{"compound": "CuVO4", "space_group": "Imma", "system": "neutral Cu vacancy, Cu-rich", "method": "r²SCAN+rVV10", "defect formation energy without geometry optimisation [eV]": 6.10, "total magnetic moment change ΔM [μ_B]": 1}
{"compound": "Fr3Bi2Cl9", "space_group": "P-3m1, no. 164", "system": "neutral Va_Fr defect, 1a position, fractional coordinates 0, 0, 0, francium-rich environment", "method": "r²SCAN+rVV10", "defect formation energy without geometry optimisation [eV]": 5.59}
{"compound": "BaLa2Te4", "space_group": "Pnma, no. 62", "system": "neutral Va_Te defect, 4c position, (x, y, z) = (0.49, 0.25, 0.22), tellurium-rich environment", "method": "r²SCAN+rVV10", "defect formation energy without geometry optimisation [eV]": 3.86}
{"compound": "KLiWO4·H2O", "space_group": "Pbca, no. 61", "system": "neutral Va_H defect, 8c position, (x, y, z) = (0.25, 0.64, 0.47), hydrogen-rich environment", "method": "r2SCAN", "defect formation energy without geometry optimisation [eV]": 3.26, "total magnetic moment change ΔM [μ_B]": 1}